We ran r2SCAN on Sr4Ca3Zn (space group P4/mmm) and found that its energy above hull (E_hull) is 43 meV per atom, its cohesive energy is 1.89 eV atom⁻¹, its total density of states (TDOS) at E_F is 1.17 per eV per atom, its unrenormalized Sommerfeld coefficient γ_0 is 22.00 mJ/(mol K²) and its mass density is 2.52 g/cm3.
When La5Ge3N (space group I4/mcm) is calculated with r2SCAN, the energy above hull (E_hull) is 26 meV per atom, the cohesive energy is 5.08 eV atom⁻¹, the total density of states (TDOS) at E_F is 0.08 per eV per atom, the unrenormalized Sommerfeld coefficient γ_0 is 1.80 mJ/(mol K²) and the mass density is 6.17 g/cm3.
When BaScGe (space group P4/nmm) is calculated with r2SCAN, the energy above hull (E_hull) is 40 meV per atom, the cohesive energy is 4.02 eV atom⁻¹, the total density of states (TDOS) at E_F is 0.40 per eV per atom, the unrenormalized Sommerfeld coefficient γ_0 is 2.85 mJ/(mol K²) and the mass density is 4.75 g/cm3.
We ran r2SCAN on Rh2ZrIn (space group Fm-3m) and found that its energy above hull (E_hull) is 25 meV per atom, its cohesive energy is 5.57 eV atom⁻¹, its total density of states (TDOS) at E_F is 0.72 per eV per atom, its unrenormalized Sommerfeld coefficient γ_0 is 6.80 mJ/(mol K²) and its mass density is 10.1 g/cm3.
When YScGa (space group Pnma) is calculated with r2SCAN, the energy above hull (E_hull) is 0.0 meV per atom, the cohesive energy is 4.24 eV atom⁻¹, the total density of states (TDOS) at E_F is 0.57 per eV per atom, the unrenormalized Sommerfeld coefficient γ_0 is 3.99 mJ/(mol K²) and the mass density is 4.70 g/cm3.
We ran r2SCAN on Ba4ZnNb3O12 (space group Im-3m) and found that its energy above hull (E_hull) is 43 meV per atom, its cohesive energy is 6.16 eV atom⁻¹, its total density of states (TDOS) at E_F is 0.25 per eV per atom, its unrenormalized Sommerfeld coefficient γ_0 is 11.6 mJ/(mol K²) and its mass density is 6.54 g/cm3.
We ran r2SCAN on Sc3MnRh4 (space group P4/mmm) and found that its energy above hull (E_hull) is 26 meV per atom, its cohesive energy is 5.56 eV atom⁻¹, its total density of states (TDOS) at E_F is 0.25 per eV per atom, its unrenormalized Sommerfeld coefficient γ_0 is 4.64 mJ/(mol K²) and its mass density is 7.84 g/cm3.
We ran r2SCAN on ScPd (space group Pnma) and found that its energy above hull (E_hull) is 22 meV per atom, its cohesive energy is 4.95 eV atom⁻¹, its total density of states (TDOS) at E_F is 0.57 per eV per atom, its unrenormalized Sommerfeld coefficient γ_0 is 2.68 mJ/(mol K²) and its mass density is 6.80 g/cm3. In experiments on ScPd (CsCl type, Pm-3m), the Sommerfeld coefficient is 3.68 mJ/(mol K²).
When Ti2NbC (space group C2/m) is calculated with r2SCAN, the energy above hull (E_hull) is 80 meV per atom, the cohesive energy is 6.34 eV atom⁻¹, the total density of states (TDOS) at E_F is 0.82 per eV per atom, the unrenormalized Sommerfeld coefficient γ_0 is 7.76 mJ/(mol K²) and the mass density is 5.83 g/cm3.
When V6PtGa5 (space group Immm) is calculated with r2SCAN, the energy above hull (E_hull) is 0.0 meV per atom, the cohesive energy is 4.42 eV atom⁻¹, the total density of states (TDOS) at E_F is 0.35 per eV per atom, the unrenormalized Sommerfeld coefficient γ_0 is 9.8 mJ/(mol K²), the mass density is 8.22 g/cm3 and the ΔH_f (incl. SOC) is -0.422 eV atom⁻¹.
When CeMgSn (space group Pnma) is calculated with r2SCAN, the energy above hull (E_hull) is 7 meV per atom, the total density of states (TDOS) at E_F is 0.38 per eV per atom, the unrenormalized Sommerfeld coefficient γ_0 is 2.67 mJ/(mol K²), the mass density is 5.66 g/cm3 and the ΔH_f (incl. SOC) is -0.628 eV atom⁻¹.
When ScNiRhGa (space group F-43m) is calculated with r2SCAN, the energy above hull (E_hull) is 72 meV per atom, the cohesive energy is 4.98 eV atom⁻¹, the total density of states (TDOS) at E_F is 0.63 per eV per atom, the unrenormalized Sommerfeld coefficient γ_0 is 5.92 mJ/(mol K²) and the mass density is 8.03 g/cm3.
We ran r2SCAN on LaRh4Ge6 (space group I-42m) and found that its energy above hull (E_hull) is 44 meV per atom, its cohesive energy is 5.08 eV atom⁻¹, its total density of states (TDOS) at E_F is 0.31 per eV per atom, its unrenormalized Sommerfeld coefficient γ_0 is 8.1 mJ/(mol K²) and its mass density is 8.32 g/cm3.
When Hf2Mo3Al4 (space group Fmmm) is calculated with r2SCAN, the energy above hull (E_hull) is 109 meV per atom, the cohesive energy is 5.18 eV atom⁻¹, the total density of states (TDOS) at E_F is 0.55 per eV per atom, the unrenormalized Sommerfeld coefficient γ_0 is 11.70 mJ/(mol K²), the mass density is 8.01 g/cm3 and the ΔH_f (incl. SOC) is -0.289 eV atom⁻¹.
We ran r2SCAN on WNiRhPt (space group I-4m2) and found that its energy above hull (E_hull) is 0.0 meV per atom, its cohesive energy is 6.19 eV atom⁻¹, its total density of states (TDOS) at E_F is 0.55 per eV per atom, its unrenormalized Sommerfeld coefficient γ_0 is 5.20 mJ/(mol K²), its mass density is 16.38 g/cm3 and its ΔH_f (incl. SOC) is -0.249 eV atom⁻¹.
When ThCd3 (space group P6_3/mmc) is calculated with r2SCAN, the energy above hull (E_hull) is 3 meV per atom, the cohesive energy is 2.47 eV atom⁻¹, the total density of states (TDOS) at E_F is 0.46 per eV per atom, the unrenormalized Sommerfeld coefficient γ_0 is 4.32 mJ/(mol K²), the mass density is 9.51 g/cm3 and the ΔH_f (incl. SOC) is -0.189 eV atom⁻¹.
When NdCuSb2 (space group P4/nmm) is calculated with r2SCAN (remark: 4f levels left out), the energy above hull (E_hull) is 0.0 meV per atom, the total density of states (TDOS) at E_F is 0.32 per eV per atom, the unrenormalized Sommerfeld coefficient γ_0 is 3.00 mJ/(mol K²), the mass density is 7.78 g/cm3 and the ΔH_f (incl. SOC) is -0.771 eV atom⁻¹.
When TaPd12In3 (space group P4/mmm) is calculated with r2SCAN, the energy above hull (E_hull) is 7 meV per atom, the cohesive energy is 4.54 eV atom⁻¹, the total density of states (TDOS) at E_F is 0.34 per eV per atom, the unrenormalized Sommerfeld coefficient γ_0 is 13.0 mJ/(mol K²), the mass density is 11.85 g/cm3 and the ΔH_f (incl. SOC) is -0.515 eV atom⁻¹.
We ran r2SCAN on FeAsS (space group Pmn21) and found that its energy above hull (E_hull) is 17 meV per atom, its cohesive energy is 3.85 eV atom⁻¹, its total density of states (TDOS) at E_F is 0.09 per eV per atom, its unrenormalized Sommerfeld coefficient γ_0 is 0.63 mJ/(mol K²) and its mass density is 6.14 g/cm3. Experimentally, FeAsS (arsenopyrite, P21/c) has a density of 6.162 g/cm³ (X-ray density).
When SrPdAl2 (space group Cmcm) is calculated with r2SCAN, the energy above hull (E_hull) is 0.0 meV per atom, the cohesive energy is 3.93 eV atom⁻¹, the total density of states (TDOS) at E_F is 0.42 per eV per atom, the unrenormalized Sommerfeld coefficient γ_0 is 3.92 mJ/(mol K²) and the mass density is 4.57 g/cm3.
We ran r2SCAN on Ti6TaMo2 (space group C2/m) and found that its energy above hull (E_hull) is 22 meV per atom, its cohesive energy is 5.31 eV atom⁻¹, its total density of states (TDOS) at E_F is 1.15 per eV per atom, its unrenormalized Sommerfeld coefficient γ_0 is 24.48 mJ/(mol K²), its mass density is 7.25 g/cm3 and its ΔH_f (incl. SOC) is -0.055 eV atom⁻¹.
When MnNi15Al4 (space group P4/mmm) is calculated with r2SCAN, the energy above hull (E_hull) is 5 meV per atom, the cohesive energy is 4.74 eV atom⁻¹, the total density of states (TDOS) at E_F is 0.52 per eV per atom, the unrenormalized Sommerfeld coefficient γ_0 is 24.6 mJ/(mol K²) and the mass density is 7.87 g/cm3.
We ran r2SCAN on TiMo4 (space group R-3m) and found that its energy above hull (E_hull) is 0.0 meV per atom, its cohesive energy is 5.58 eV atom⁻¹, its total density of states (TDOS) at E_F is 0.46 per eV per atom, its unrenormalized Sommerfeld coefficient γ_0 is 5.40 mJ/(mol K²) and its mass density is 9.19 g/cm3.
We ran r2SCAN on Na3AuIn2 (space group Fd-3m) and found that its energy above hull (E_hull) is 4 meV per atom, its cohesive energy is 2.21 eV atom⁻¹, its total density of states (TDOS) at E_F is 0.45 per eV per atom, its unrenormalized Sommerfeld coefficient γ_0 is 6.42 mJ/(mol K²), its mass density is 5.34 g/cm3 and its ΔH_f (incl. SOC) is -0.309 eV atom⁻¹.